Simulation summary

## Cr3Mn2Co3O16 [Cm, #8]
r2SCAN+U results
formation energy per atom: -1.47 eV per atom

## Al6Rh5Fe [Immm, #71]
r²SCAN results
K0: 202 GPa

## IrUB3 [P63/mmc, #194]
r²SCAN results
imaginary dielectric function ε2 (interband only) at 3 eV: 18
imaginary dielectric function ε2 (interband only) at 5 eV: 9.8

## tetragonal Rb2TeI6 [P4/mnc]
r2SCAN and r2SCAN+rVV10 results
remark: has imaginary modes
static dielectric constant ε0: 10.2

## NaPuGe2Br8 [P-1]
r2SCAN+U results
spin splitting between the valence band edges: 0.18 eV
spin splitting between the conduction band edges: 1.32 eV

## GaLiK2As2 [Cmce, #64]
r2SCAN+SOC results
SOC-induced valence-band spin splitting: 0.00 meV
valence-band linear Rashba/Dresselhaus spin-splitting coefficient: 0.00 eV Å
conduction-band spin splitting Δc: 0.00 meV
k-linear conduction-band spin-splitting coefficient: 0.00 eV Å

## SnZnAg2 [P4/mmm, #123]
r²SCAN results
width of the hyperbolic frequency range: 0.00 eV
average interband dielectric loss factor ε″ over the 800–2500 nm band: 41

## Sn2Pd [Fm-3m, #225]
r²SCAN results
minimum optical phonon frequency ω_min at the Γ point (imaginary modes negative): 126.7 cm^-1

## In2CaS4 [Cccm, #66], hole transport
r2SCAN+SOC results
highest power factor normalised by the relaxation time at 300 K: 15 ×10¹⁰ W/(m K² s)
highest power factor normalised by the relaxation time at 600 K: 31 ×10¹⁰ W/(m K² s)
highest power factor normalised by the relaxation time at 900 K: 45 ×10¹⁰ W/(m K² s)

## Mg5MnPt6 [Immm], (001) surface, 6.2 Å film
GGA-PBEsol results
WF: 4.23 eV

## Rh9CrSc2 [P4/mmm, #123]
r²SCAN results
mean atomic volume: 14.4 A^3/atom

## AlCoFe14 [Cmmm, #65]
r2SCAN+SOC results
orbital contribution to the Co magnetic moment with spins oriented along the c axis: 0.065 μ_B
Co orbital moment for magnetization along the a axis: 0.065 μ_B